Computed values

r2SCAN meta-GGA run on La2O2(O2) [C2/m], neutral vacancy on the O sublattice, Wyckoff 4i, x = 0.43, y = 0, z = 0.57, oxygen-rich growth finished: unrelaxed formation energy = 1.27 eV, change of net moment = 0.0 μB
r2SCAN meta-GGA run on A15 Nb3Si, neutral vacancy on the Nb sublattice, Nb-rich finished: unrelaxed formation energy = 2.35 eV, change of net moment = 0.0 μB
r2SCAN meta-GGA run on Bi2Ru2O7 [Fd-3m], neutral Bi vacancy, Bi-rich (remark: Another defect let the crystal relax to a form that is 3 meV per atom lower, so the crystal may be unstable, though in a metal so small a gain may come from the sampling of k-points) finished: unrelaxed formation energy = 3.25 eV, change of net moment = 0.8 μB
r2SCAN meta-GGA run on TiBi2 [Fddd], neutral vacancy on the Ti sublattice, Ti-rich finished: unrelaxed formation energy = 1.00 eV
r2SCAN meta-GGA run on CaPdSn [Pnma], neutral Pd vacancy, Pd-rich finished: unrelaxed formation energy = 1.84 eV, change of net moment = 0.0 μB
r2SCAN+rVV10 run on K4PdP2S8 [P-1], neutral P vacancy, P-rich (remark: ends as S on P's site beside a vacancy of S) finished: unrelaxed formation energy = 7.17 eV, change of net moment = 1 μB
r2SCAN+rVV10 run on digallium pentatelluride (Ga2Te5) [I4/m], neutral vacancy on the Te sublattice, under Te-rich growth conditions, 2a site at x = 0, y = 0, z = 0 finished: unrelaxed formation energy = 1.84 eV
r2SCAN+rVV10 run on Mn2NbSe6 [C2/m], neutral vacancy on the Mn sublattice, Mn-rich finished: unrelaxed formation energy = 3.71 eV, change of net moment = -6.6 μB
r2SCAN meta-GGA run on Zr3Al4C6 [R-3m], neutral Zr vacancy, site 6c at 0 0 0.39, Zr-rich finished: unrelaxed formation energy = 9.87 eV, change of net moment = 0.0 μB
r2SCAN meta-GGA run on ZrPdGe [Pnma], neutral vacancy on the Zr sublattice, Zr-rich finished: unrelaxed formation energy = 4.18 eV, change of net moment = 0.0 μB
r2SCAN meta-GGA run on FeRh4CuIn2 [P4/mmm], neutral In vacancy, site 1c at 0.5 0.5 0, In-rich (remark: ends as Rh on In's site beside a vacancy of Rh) finished: unrelaxed formation energy = 4.12 eV, change of net moment = 1.3 μB
r2SCAN meta-GGA run on La6Mg23Sb [Fm-3m], neutral vacancy on the Mg sublattice, Wyckoff site 32f, x = 0.12, y = 0.12, z = 0.12, Mg-rich chemical potential finished: unrelaxed formation energy = 1.29 eV
r2SCAN meta-GGA run on NbPt3 [Pmmn], neutral vacancy on the Pt sublattice, 2b lattice site, (x, y, z) = (0.25, 0.75, 0.16), Pt-rich chemical potential limit finished: unrelaxed formation energy = 1.63 eV, change of net moment = 0.0 μB
r2SCAN meta-GGA run on Li4LaAg5 [P4/mmm], neutral vacancy on the Ag sublattice, Wyckoff site 2h, x = 0.5, y = 0.5, z = 0.32, silver-rich growth (remark: Another defect let the crystal relax to a form that is 5 meV per atom lower, so the crystal may be unstable, though in a metal so small a gain may come from the sampling of k-points) finished: unrelaxed formation energy = 0.77 eV, change of net moment = 0.0 μB
r2SCAN+rVV10 run on RbLaSiS4 [Pnma], neutral S vacancy, site 4c at 0.33 0.25 0.46, S-rich finished: unrelaxed formation energy = 3.36 eV, change of net moment = 0.0 μB
r2SCAN+rVV10 run on ZrMo2O8 [C2/m], neutral O vacancy, site 4i at 0.39 0 0.63, O-rich finished: unrelaxed formation energy = 4.97 eV, change of net moment = 2 μB
r2SCAN meta-GGA run on MgCd2O3 [Cmc21], neutral vacancy on the Cd sublattice, Cd-rich finished: unrelaxed formation energy = 6.28 eV, change of net moment = 2 μB